{"compound": "Na3Ba2Si2", "space_group": "Cmmm", "method": "r2SCAN", "spin polarisation of the current, negative for the minority spin [%]": 0.00, "lowest plasma frequency of any direction [eV]": 1.50, "highest plasma frequency of any direction [eV]": 4.28, "resistivity times mean free path [10⁻¹⁶ Ω m²]": 26.9, "resistivity times mean free path, along the best axis [10⁻¹⁶ Ω m²]": 17.0, "resistivity times mean free path, along the worst axis [10⁻¹⁶ Ω m²]": 106.0}
{"compound": "CoHfTe", "space_group": "F-43m", "method": "r2SCAN", "spin polarisation of the current, negative for the minority spin [%]": 0.00, "lowest plasma frequency of any direction [eV]": 4.18, "highest plasma frequency of any direction [eV]": 4.18, "resistivity times mean free path [10⁻¹⁶ Ω m²]": 12.0, "resistivity times mean free path, along the best axis [10⁻¹⁶ Ω m²]": 12.0, "resistivity times mean free path, along the worst axis [10⁻¹⁶ Ω m²]": 12.0}
{"compound": "TiW₃", "space_group": "Immm, No. 71", "method": "r2SCAN", "spin polarisation of the current, negative for the minority spin [%]": 0.00, "lowest plasma frequency of any direction [eV]": 4.84, "highest plasma frequency of any direction [eV]": 6.28, "resistivity times mean free path [10⁻¹⁶ Ω m²]": 8.9, "resistivity times mean free path, along the best axis [10⁻¹⁶ Ω m²]": 7.6, "resistivity times mean free path, along the worst axis [10⁻¹⁶ Ω m²]": 11.7}